Simulation summary

compound	space group	case	functional	result
rhombohedral LaLiNa₂Cl₆	R3	-	r2SCAN+rVV10	mh (∥ ab) 11 m0; c-axis hole mass mh,c 6.1 m0
orthorhombic SnMgSr	Pnma	neutral Mg monovacancy, Mg-rich	r2SCAN meta-GGA	unrelaxed formation energy E_f 1.52 eV; change in total magnetic moment 0.0 μ_B